DFT results

## anhydrous carnotite (KUVO6)
r²SCAN results
volume of the unit cell: 573.1 Å³
number of formula units Z: 4
volume per atom: 15.92 Å³

## Cu-Au-Ag-Sn compound CuAuAgSn2 [No. 156]
PET-OMat-S (machine-learned potential) results
volume of the unit cell: 105.2 Å³
number of atoms in the cell: 5

## Y-Ni-Ag-Zn compound YNiAgZn [No. 160]
HSE06 results
volume of the unit cell (hexagonal axes): 222.4 Å³
number of formula units Z: 3

## Zn4S2SeTe [C2]
PBEsol results
remark: doubtful: it relaxed to a cell whose proportions differ from the given one's by over 8%
volume of the unit cell: 351.8 Å³
number of formula units Z: 2